{"compound": "In3AlSb4", "space_group": "Pmm2", "method": "DFT (r2SCAN)", "volume of the unit cell [Å³]": 269.2, "number of atoms in the cell": 8}
{"compound": "Sr2PdPtH8", "space_group": "C2/m", "method": "MACE-MPA-0 (machine-learned potential)", "unit cell volume [Å³]": 304.0, "number of formula units Z": 2}
{"compound": "PtPoO4", "space_group": "Pnna", "method": "r2SCAN+rVV10", "unit cell volume [Å³]": 295.9, "number of formula units Z": 4}
{"compound": "CaLa2Y", "space_group": "R-3m", "method": "DFT (r2SCAN)", "unit cell volume (hexagonal axes) [Å³]": 455.8, "number of atoms in the cell": 12, "volume per atom [Å³]": 37.98}
{"compound": "Mn2NbGa", "space_group": "P4/mmm", "method": "DFT (r2SCAN)", "unit-cell volume (4 atoms) [Å³]": 60.76}
{"compound": "rocksalt zinc monosulfide", "method": "r2SCAN+rVV10", "unit cell volume [Å³]": 128.2, "number of atoms in the cell": 8}
{"compound": "NbAlN", "space_group": "P31m", "method": "MACE-MPA-0 (machine-learned potential)", "conventional cell volume [Å³]": 109.5, "number of atoms in the cell": 9}
{"compound": "RhAl3", "space_group": "Cmcm", "method": "DFT (LDA)", "unit cell volume [Å³]": 226.5, "number of atoms in the cell": 16}
{"compound": "SiSn", "space_group": "P63mc", "method": "TPSS", "unit-cell volume [Å³]": 111.0, "number of formula units Z": 2}
{"compound": "VOBr", "space_group": "R-3", "method": "DFT-PBE", "cell volume V (hexagonal axes, 54 atoms) [Å³]": 1176, "volume per atom [Å³]": 21.78}
{"compound": "La2O3Te", "space_group": "Cc", "method": "r2SCAN+rVV10", "unit cell volume (24 atoms) [Å³]": 465.1, "volume per atom [Å³]": 19.38}
{"compound": "In2GaTe3", "space_group": "I4/mmm", "method": "MACE-MPA-0 (machine-learned potential)", "volume of the unit cell [Å³]": 352.3, "number of formula units Z": 2, "volume per atom [Å³]": 29.35}
{"compound": "SrPd2Ge2", "space_group": "Fmmm", "method": "DFT-PBEsol", "unit cell volume [Å³]": 388.7, "number of formula units Z": 4, "volume per atom [Å³]": 19.43}
{"compound": "Sn2Ge2S3Se5", "space_group": "Pm", "method": "rVV10", "unit cell volume [Å³]": 291.2, "number of formula units Z": 1}
{"compound": "CdHg2S3", "space_group": "Imm2", "method": "DFT (r2SCAN)", "volume of the unit cell (Z = 2) [Å³]": 309.8}
{"compound": "Al2AgCuCl8", "space_group": "P-4", "method": "DFT-PBEsol", "unit cell volume (Z = 1) [Å³]": 314.8}
{"compound": "BaAlSnH", "space_group": "P3m1", "method": "hybrid DFT (HSE06)", "cell volume [Å³]": 97.21, "number of atoms in the cell": 4}
{"compound": "dipalladium silicide", "space_group": "P63/mmc", "method": "DFT-PBEsol", "cell volume V [Å³]": 83.46, "number of atoms in the cell": 6}
{"compound": "tin(IV) oxide", "space_group": "P3121", "method": "DFT (LDA)", "cell volume (Z = 3) [Å³]": 132.0}
{"compound": "BaSr2MgAg2", "space_group": "I4mm", "method": "hybrid DFT (HSE06)", "volume of the conventional unit cell [Å³]": 831.2, "number of formula units Z": 4}
{"compound": "MgLa2ZrO6", "space_group": "P21/c", "method": "DFT (r2SCAN)", "conventional cell volume [Å³]": 265.3, "number of atoms in the cell": 20}
{"compound": "Nb2GaAl3", "space_group": "R-3m", "method": "MACE-MPA-0 (machine-learned potential)", "conventional cell volume (hexagonal axes) [Å³]": 288.6, "number of formula units Z": 3, "volume per atom [Å³]": 16.03}
{"compound": "1T-hafnium(IV) sulfide", "space_group": "P-3m1", "method": "PBE+D3(BJ)", "unit cell volume [Å³]": 64.54, "number of formula units Z": 1}
{"compound": "ordered Cs0.5Rb1.5S", "space_group": "P-4m2", "method": "DFT (r2SCAN)", "unit-cell volume [Å³]": 244.8, "number of atoms in the cell": 6, "volume per atom [Å³]": 40.79}
{"compound": "Ga4NP2As", "space_group": "Amm2", "method": "DFT (r2SCAN)", "unit-cell volume [Å³]": 295.2, "number of formula units Z": 2}
{"compound": "lithium borocarbide", "space_group": "P63/mmc", "method": "hybrid DFT (HSE06)", "unit cell volume [Å³]": 45.18, "number of atoms in the cell": 6}
{"compound": "Ba2ZnTeO6", "space_group": "Fm-3m", "method": "r2SCAN0", "unit-cell volume (Z = 4) [Å³]": 530.8}
{"compound": "K4MoPtF12", "space_group": "R-3m", "method": "PET-OMat-S (machine-learned potential)", "cell volume V (hexagonal axes) [Å³]": 943.6, "number of atoms in the cell": 54}
{"compound": "HfIn", "space_group": "Pm-3m", "method": "DFT-PBE", "unit-cell volume [Å³]": 44.09, "number of atoms in the cell": 2, "volume per atom [Å³]": 22.05}
{"compound": "zinc metatitanate", "space_group": "R32", "method": "DFT-PBEsol", "unit cell volume (hexagonal axes) [Å³]": 310.2, "number of formula units Z": 6}
{"compound": "PbCaHf2O6", "space_group": "I-42m", "method": "MACE-MPA-0 (machine-learned potential)", "volume of the conventional unit cell (20 atoms) [Å³]": 273.1}
{"compound": "Te4As3PI4", "space_group": "P3m1", "method": "SCAN+rVV10", "unit cell volume [Å³]": 376.9, "number of formula units Z": 1}